Crystal	Symmetry	Theory	Result
Ra3Sn2Te2	R-3m, #166	vdW-DF3-opt2	cell volume V (hexagonal axes) 883.7 Å³; number of atoms in the cell 21
Ge2BiSbTe4Se	Cm, #8	LDA	unit-cell volume 532.5 Å³; number of atoms in the cell 18
orthorhombic tridymite (SiO2)	C2221	GGA-PBEsol	unit cell volume (Z = 8) 366.1 Å³
Te2TiO6	P21/c, #14	SevenNet-0 (machine-learned potential)	volume of the unit cell (Z = 2) 316.4 Å³
Rb2BaCdBi2	Pmc21, #26	r²SCAN+rVV10	volume of the conventional unit cell 465.6 Å³; number of formula units Z 2; volume per atom 38.80 Å³
Pb2BiTaO6	P4/mmm	GGA-PBEsol	unit-cell volume 150.0 Å³; number of formula units Z 1; volume per atom 15.00 Å³
Nd5Pt3	P63/mcm	r²SCAN	cell volume V (Z = 2) 420.8 Å³
NdRhSn	P-62m, #189	GGA-PBE	unit cell volume 203.3 Å³; number of atoms in the cell 9
MoSi3C4	P3m1	PET-MAD-S 1.6 (machine-learned potential)	unit-cell volume 87.55 Å³; number of atoms in the cell 8; volume per atom 10.94 Å³
NbMnSb	P4/nmm	MACE-MPA-0 (machine-learned potential)	unit cell volume (6 atoms) 108.3 Å³
MoB4	P63/mmc	HSE	conventional cell volume (10 atoms) 81.16 Å³
AuGaSiO5	P2/m, #10	r²SCAN	cell volume (16 atoms) 202.6 Å³